At the DFT (r2SCAN) level, Ni$_5$Cu$_7$ (No. 65) shows a unit-cell volume of 263.8 Å³ and a number of formula units Z of 2.
According to DFT-PBEsol, Mg2BeHgTe4 (P-42m) has a unit-cell volume of 243.1 Å³ and a number of formula units Z of 1.
At the DFT (r2SCAN) level, TiN (P63/mmc) shows a unit-cell volume of 44.48 Å³, a number of atoms in the cell of 4 and a volume per atom of 11.12 Å³.
At the DFT-PBEsol level, rutile-type ruthenia shows a unit-cell volume of 61.67 Å³ and a number of formula units Z of 2.
At the DFT-PBEsol level, Co$_2$Pt$_2$Ni$_7$ (No. 12) shows a unit-cell volume of 249.3 Å³ and a number of formula units Z of 2.
According to PET-OMat-S+D3(BJ) (machine-learned potential), ordered AlP$_{0.5}$As$_{0.5}$ (No. 160) has a unit-cell volume (hexagonal axes, 12 atoms) of 257.6 Å³ and a volume per atom of 21.46 Å³.
According to r²SCAN+rVV10, RbGa$_3$ (No. 119) has a unit-cell volume of 581.0 Å³ and a number of formula units Z of 6.
According to DFT (r2SCAN), BeCu$_2$SiSe$_4$ (No. 38) has a unit-cell volume (Z = 2) of 316.7 Å³.
At the DFT-PBE level, La$_7$Rh$_3$ (No. 186) shows a unit-cell volume (Z = 2) of 592.5 Å³.
At the optB88-vdW level, PbSO3 (P21/m) shows a unit-cell volume of 150.9 Å³ and a number of atoms in the cell of 10.
According to DFT (r2SCAN), Li$_2$BaY$_2$ZrTe$_5$ (No. 156) has a unit-cell volume of 320.2 Å³, a number of atoms in the cell of 11 and a volume per atom of 29.11 Å³.
At the DFT-PBEsol level, Ti2Co8Zn3InGa2 (I4/mmm) shows a unit-cell volume (Z = 2) of 382.2 Å³.
According to hybrid DFT (HSE06), Ti4IrNiAl6 (Imm2) has a unit-cell volume of 357.3 Å³, a number of atoms in the cell of 24 and a volume per atom of 14.89 Å³.
At the DFT (r2SCAN) level, LaCuSnS3 (P21/m) shows a unit-cell volume (12 atoms) of 287.3 Å³ and a volume per atom of 23.94 Å³.
At the rSCAN level, Hf$_2$TiNbN$_4$ (No. 31) shows a unit-cell volume of 172.8 Å³, a number of formula units Z of 2 and a volume per atom of 10.80 Å³.
According to BEEF-vdW, Hf$_2$SnBi$_3$ (No. 115) has a unit-cell volume of 160.0 Å³, a number of formula units Z of 1 and a volume per atom of 26.67 Å³.